{"formula": "MnAs2O4", "sg": "P4_2/mbc", "xc": "r2SCAN+U", "volumetric mass density [g cm⁻³]": 4.20, "energy above the lowest-energy combination of other phases [meV atom⁻¹]": 18}
{"formula": "AlBrI2", "sg": "Cm", "case": "V_I (q = 0) (2-fold site), 36-atom cell", "xc": "r2SCAN+D3(BJ)", "net spin magnetisation per cell [μB]": 1, "largest atomic spin magnetic moment [μB]": 0.124}